First-principles data

## Hf4NbPd3 in P4/mmm
r²SCAN results
unscreened intraband plasma energy: 4.43 eV
lowest principal unscreened plasma frequency: 3.19 eV
lowest plasmon frequency: 12.14 eV
plasmonic quality factor −ε1/ε2 at 633 nm: 0.85
solar absorptivity of the opaque material: 34 %
T_lum (film thickness 10 nm): 36 %

## PaCoAl in P-62m
r²SCAN results
unscreened intraband plasma energy: 2.57 eV
lowest principal unscreened plasma frequency: 2.01 eV
lowest plasmon frequency: 16.26 eV
solar absorptivity of the opaque material: 41 %
T_lum (film thickness 10 nm): 14 %
spectral extent of optical hyperbolicity: 0.00 eV